Computed values

Q: What does r²SCAN+rVV10 give for LiCdIn$_{2}$Br$_{5}$ (Cmc2$_{1}$)?
A: The formation energy is -1.0 eV per atom.

Q: What does r²SCAN+rVV10 with HSE06 band edges give for an ε-ZnO$_{2}$H$_{2}$(001)/tetragonal MgF$_{2}$(100) junction?
A: The valence offset (film less substrate) is 2.42 eV and the conduction offset (film less substrate) is -2.29 eV.

Task: estimate the r²SCAN+U result for MnHfSnO6 (P42nm) (at 600 K).
Answer: median free path (heat carriers) 29 nm, median speed (heat carriers) 3.2 km/s and median lifetime (heat carriers) 8.1 ps

Q: What does HSE06 give for YTi$_{7}$Si$_{8}$O$_{28}$ (C2)?
A: The formation energy is -3.0 eV per atom.

Task: estimate the r²SCAN and r²SCAN+rVV10 result for ordered Ba$_{0.5}$Sr$_{0.5}$As (P-62m).
Answer: static dielectric constant 12

Q: What does r²SCAN give for K2ZnGeTe4 (I-42m)?
A: The net magnetic moment is 0.0 μB per atom.

Q: What does HSE06 give for interstitial Ti in B-Ta$_{2}$O$_{5}$ (C2/c) (remark: further charges may be stable)?
A: The zero phonon line (hole capture at charge +3) is 3.29 eV, the relaxation energy (hole capture at charge +3) is 1.24 eV, the mean phonon energy (hole capture at charge +3) is 74 meV, the lower bound on the Huang Rhys factor (hole capture at charge +3) is 16.9, the classical barrier to nonradiative capture (hole capture at charge +3) is 0.85 eV and the emission peak if radiative (hole capture at charge +3) is 2.05 eV.

Task: estimate the r²SCAN+rVV10 result for CsKLiBi (R3m).
Answer: mean electron effective mass 0.13 electron masses

Task: estimate the TM result for the neutral La self-interstitial in La$_{2}$MoO$_{6}$ (P2$_{1}$/c) (36-atom supercell, referenced to the pure elements) (remark: doubtful: it includes the strain energy of another functional's geometry).
Answer: formation energy -3.7 eV

Task: estimate the PET-OMat-S (machine-learned potential) result for Ag$_{3}$AlGa$_{2}$S$_{6}$ (P31c).
Answer: volume 19 Å³ per atom

Q: What does r²SCAN+U give for Ca$_{2}$NbWO$_{6}$ (P2$_{1}$/c)?
A: The energy above hull is 63 meV/atom and the density is 6.14 g/cm³.

Q: What does r²SCAN give for Ni$_{2}$In$_{2}$Sb (P-3m1)?
A: The volume is 18 Å³ per atom.

Task: estimate the r²SCAN with HSE06 band edges result for a vacancy on the O sublattice in Bi$_{3}$(TeO$_{6}$)(BO$_{3}$) (P6$_{3}$) (Wyckoff 6c, x = 0.21, y = 0.75, z = 0.34) (remark: further charges may be stable).
Answer: zero phonon line (electron capture at charge +2) 2.14 eV, relaxation energy (electron capture at charge +2) 1.67 eV, mean phonon energy (electron capture at charge +2) 40 meV, lower bound on the Huang Rhys factor (electron capture at charge +2) 41.6 and classical barrier to nonradiative capture (electron capture at charge +2) 0.03 eV

Task: estimate the r²SCAN result for Sc$_{4}$Co$_{2}$Ni (R-3m).
Answer: volume 17 Å³ per atom

Q: What does r²SCAN give for AuSc$_{3}$O$_{6}$ (P-1)?
A: The shear modulus is 80 GPa and the Young's modulus is 210 GPa.

Q: What does r²SCAN give for Sc incorporated on the Si sublattice next to Ti incorporated on the Si sublattice in 4H-SiC (P6$_{3}$mc)?
A: The binding energy (positive if they attract) (Sc_Si(0) + Ti_Si(0) → Sc_Si–Ti_Si(0)) is 0.06 eV and the binding energy (positive if they attract) (Sc_Si(-1) + Ti_Si(0) → Sc_Si–Ti_Si(-1)) is 0.11 eV.